Simulation summary

CrFe4Ir (space group F-43m) | r2SCAN | bulk modulus: 177 GPa
Zr2TiAu (space group P4/mmm) | HISS | bulk modulus: 125 GPa